{"compound": "MoRu3Al2", "space_group": "P4/mmm", "method": "r²SCAN", "remark": "without LO-TO splitting", "top optical phonon [cm-1]": 353}
{"compound": "NaKSe", "space_group": "R-3m", "method": "PBEsol", "remark": "doubtful; without LO-TO splitting", "top optical phonon [cm-1]": 194}
{"compound": "ZrSi3CGe3", "space_group": "R3m", "method": "r²SCAN", "remark": "without LO-TO splitting", "top optical phonon [cm-1]": 693}
{"compound": "WRh3", "space_group": "P6_3/mmc", "method": "r²SCAN", "remark": "without LO-TO splitting", "top optical phonon [cm-1]": 251}
{"compound": "RbBrF2", "space_group": "R-3m", "system": "biaxial ε∥ = -0.75%, (0001) plane", "method": "vdW-DF-cx", "remark": "without LO-TO splitting", "top optical phonon [cm-1]": 456}
{"compound": "BaSrHfS4", "space_group": "I4mm", "method": "r²SCAN+rVV10", "remark": "has imaginary modes; without LO-TO splitting", "top optical phonon [cm-1]": 386}
{"compound": "Ca2NiRhO6", "space_group": "C2/m", "method": "r²SCAN+U", "remark": "has imaginary modes; without LO-TO splitting", "top optical phonon [cm-1]": 679}
{"compound": "KMg4As3", "space_group": "P4/mmm", "method": "AM05", "remark": "without LO-TO splitting", "top optical phonon [cm-1]": 313}
{"compound": "HgAg4As2", "space_group": "R-3m", "method": "PET-OMat-S (machine-learned potential)", "remark": "without LO-TO splitting", "top optical phonon [cm-1]": 147}
{"compound": "ordered In0.5Al0.5P", "space_group": "P3m1", "system": "at p = 4 GPa", "method": "PBEsol", "remark": "without LO-TO splitting", "top optical phonon [cm-1]": 437}
{"compound": "BaZrSi2O7", "space_group": "C2", "system": "at the lattice parameters of SrZrSi2O7", "method": "r²SCAN+D3(BJ)", "remark": "without LO-TO splitting", "top optical phonon [cm-1]": 1020}
{"compound": "Rb2CsKAg4S4", "space_group": "C2/m", "method": "HSE06", "remark": "without LO-TO splitting", "top optical phonon [cm-1]": 269}